With GGA-PBEsol, we obtain for the rubidium lithium zinc oxide RbLiZn3O4 in Cm a cell volume of 225.6 Å³ and a number of atoms in the cell of 18.
With PW91, we obtain for zincite (ZnO) a volume of the conventional unit cell of 49.36 Å³ and a number of formula units Z of 2.
Calculations on NbSbO5 in Cc with GGA-PBE yield a conventional cell volume of 342.8 Å³ and a number of atoms in the cell of 28.
With GGA-PBEsol, we obtain for GaHfP2F in P-6m2 a cell volume V (Z = 1) of 93.00 Å³.